| formula | space group | case | method | remark | result |
|---|---|---|---|---|---|
| Tl3B3Se10 | P-1 | - | HSE | - | calculated least direct gap 2.18 eV; calculated band gap with spin-orbit coupling 2.03 eV; calculated least direct gap with spin-orbit coupling 2.07 eV |
| Tl3LuInAlCl18 | P2_12_12 | - | r2SCAN+rVV10 | - | density 3.89 g/cm³; energy above competing phases 30 meV/atom; cohesive energy 3.16 eV/atom |
| NH4VO2(SO4)·3H2O | P2_1 | - | r2SCAN+rVV10 | - | gap slope with pressure -15.5 meV/GPa; calculated gap slope with log volume 0.52 eV; calculated least direct gap slope with log volume 0.49 eV; hydrostatic bulk modulus 33.6 GPa |
| ZnSeO3 | P2_1/c | at 300 K | r²SCAN | - | median free path (heat carriers) 26 nm; median speed (heat carriers) 2.1 km/s; median lifetime (heat carriers) 10 ps |
| half-Heusler TiNiSn | - | at 300 K | r²SCAN | - | frequency below which heat is carried (50%) 74 cm-1; frequency below which heat is carried (90%) 126 cm-1 |
| Li3ScTi2S6 | P-1 | - | r²SCAN | - | nearest neighbours (Ti–S) 2.44 Å; nearest neighbours (Sc–S) 2.52 Å; nearest neighbours (Li–S) 2.55 Å |
| Ba2Y3Si2O8F5 | Pba2 | holes | r2SCAN+SOC | The holes are so heavy that they may hop rather than move in bands, which the calculation assumes | highest power factor over relaxation time (300 K) 7.2 ×10¹⁰ W/(m K² s); highest power factor over relaxation time (600 K) 7.0 ×10¹⁰ W/(m K² s); highest power factor over relaxation time (900 K) 7.3 ×10¹⁰ W/(m K² s) |
| tetragonal BaTiO3 (100)/cubic RbCl (100) | - | - | r2SCAN+rVV10 | - | work of separation 0.47 J/m²; shortest distance across 2.54 Å; interface dipole 0.99 eV |
| Sr2Ga2O5 | Ima2 | - | r²SCAN | - | density 5.49 g/cm³; energy above competing phases 25 meV/atom; cohesive energy 5.18 eV/atom |
| Sr2ZnHfS5 | Cmc2_1 | - | r2SCAN+SOC | - | undoped Seebeck coefficient with scattering by density of states (900 K) -668 μV/K |
| FrLaHgTe3 | Cmcm | - | r2SCAN+rVV10 | - | field gradient Vzz (Fr) 5.89 ×10²¹ V/m²; field gradient Vzz (La) 4.16 ×10²¹ V/m²; quadrupole coupling size (La) 20.7 MHz; highest NQR line (La) 4.42 MHz |
| La2RhPdGe4 (110) surface | Amm2 | 4.6 Å film | optB88-vdW | - | work function 3.71 eV |
| Sc6Ga2O | Fm-3m | - | r²SCAN | - | magnetisation 0.26 T; spin polarisation at Fermi level 71 % |
| C10H8O3 | P-1 | - | r2SCAN+rVV10 | - | electron density of states mass 6.7 m_e; effective density of conduction states at 300 K 4.4e+20 per cm³; distance to the next conduction band 0.49 eV; hole mass 6.9 m_e; hole density of states mass 6.3 m_e; effective density of valence states at 300 K 4e+20 per cm³ |
| Cu4SnSiS6 | Cm | -1.2% biaxial strain in the (001) plane | r²SCAN | - | lowest optical phonon at the zone centre (negative if imaginary) 63.41 cm⁻¹ |
| Zn16AsO15 | Cm | - | B3LYP | - | volume 12.8 Å³ per atom |
| Pd9Ga2Te | P4/mmm | - | r²SCAN | - | nearest neighbours (Pd–Ga) 2.70 Å; nearest neighbours (Pd–Pd) 2.73 Å; nearest neighbours (Pd–Te) 2.80 Å |
| CeTiF7 | P2_1 | - | r2SCAN+U | - | energy above hull 5 meV/atom; density 3.81 g/cm³ |
| KNaAs2O6 | C2/c | - | r2SCAN shifted to the HSE06 gap | - | refractive index at 589 nm (at 5° from c) 1.64; refractive index at 589 nm (along b) 1.67; refractive index at 589 nm (nearly perpendicular to the bc plane) 1.70 |
| V3S5 | P-1 | - | r²SCAN | has imaginary modes; without LO-TO splitting | highest zone-center phonon frequency 401 cm⁻¹ |
| BaNiSn2 | Cmcm | - | vdW-DF3-opt2 | - | density of states within about 0.2 eV of the Fermi level 0.602 states/eV per atom |
| F-43m BeTe(100) on I-42d ZnSnP2(100), fit 2 | - | - | r2SCAN+rVV10 with dielectric-dependent hybrid r2SCAN band edges | not checked against measurements | valence offset (film less substrate) -0.41 eV; conduction offset (film less substrate) 0.54 eV |
| CaLaPtCu | Amm2 | - | r²SCAN | - | elastic constant (C11) 100 GPa; elastic constant (C12) 55.3 GPa; elastic constant (C13) 48.4 GPa; elastic constant (C22) 90.3 GPa; elastic constant (C23) 40.4 GPa; elastic constant (C33) 78.3 GPa |
| TlRu(SO4)2 | C2/m | 99Ru Mössbauer parameters | r²SCAN | - | isomer shift against Ru metal (Ru) -0.72 mm/s; quadrupole coupling (Ru) -1.27 mm/s; field gradient Vzz (Ru) -16.4 ×10²¹ V/m²; field gradient's asymmetry (Ru) 0.64 |
| NiIr3 | I4/mmm | - | r²SCAN | - | volume 13.4 Å³ per atom |
| ordered MoSe1.5S0.5 | P3m1 | F at the Se position, site 1a at 0 0 0.62 | r2SCAN+rVV10 with HSE06 band edges | - | unpaired electrons (charge +1) 0.00; unpaired electrons (charge 0) 1 |
| amorphous Si78C22 at 2.515 g/cm³ | - | - | r2SCAN+rVV10 | a learned potential made the glass; this method failed its lab check; its conductivities tend to be low | Allen-Feldman thermal conductivity (600 K) 0.846 W/(m K) |
| LaCuSnS3 | P2_1/m | - | r²SCAN | - | electron density of states mass 1.0 m_e; effective density of conduction states at 300 K 2.5e+19 per cm³; distance to the next conduction band 0.24 eV; hole mass 1.8 m_e; hole density of states mass 4.7 m_e; effective density of valence states at 300 K 2.6e+20 per cm³ |
| chalcopyrite LiAlTe2 | - | temperature: 300, mass of: Li, mass: 63.5 | Boltzmann equation in r2SCAN, with Li's mass set to 63.5 | - | share of the lattice thermal conductivity that is tunnelling between modes at 300 K by the Boltzmann equation in r2SCAN, with one element's mass changed 2.12 %; share of the heat-carrying phonons' scattering that is by four-phonon collisions at 300 K by the Boltzmann equation in r2SCAN, with one element's mass changed 13.5 %; free path beyond which half of the heat is carried at 300 K by the Boltzmann equation in r2SCAN, with one element's mass changed 87.4 nm; lattice thermal conductivity along a at 300 K by the Boltzmann equation in r2SCAN, with one element's mass changed 3.53 W/(m K); lattice thermal conductivity along b at 300 K by the Boltzmann equation in r2SCAN, with one element's mass changed 3.53 W/(m K); lattice thermal conductivity along c at 300 K by the Boltzmann equation in r2SCAN, with one element's mass changed 4.16 W/(m K) |
| RhRuAl2 | Fm-3m | on the lattice of RhCoAl2 | GGA-PBEsol | - | lowest optical phonon at the zone centre (negative if imaginary) 245.8 cm⁻¹ |
| CaGe4O9 | C2 | Li at the Ca position | r2SCAN with HSE06 band edges | - | transition level above valence band (0/-1) 1.60 eV; transition level below conduction band (0/-1) 3.57 eV |
| Sr3In2O6 | Pmc2_1 | - | HSE | - | calculated band gap 3.32 eV |